| compound | theory | remark | barrier to splitting gaseous H2 in RPBE [eV] | transition-state energy for splitting H2 in RPBE [eV] | energy of H2's fragments side by side in RPBE [eV] |
|---|---|---|---|---|---|
| D019 Fe₃Sn (101̄0) | RPBE | on (10−10), next to Fe | 0.23 | 0.23 | -0.87 |